Crystal, Symmetry, Functional, Calculated change of the functional's gap to the zinc-blende form [eV], Change of volume to the zinc-blende form [%]
rock-salt gallium mononitride, Fm-3m, the relaxation of a second structure type (r2SCAN), 1.01, 21.3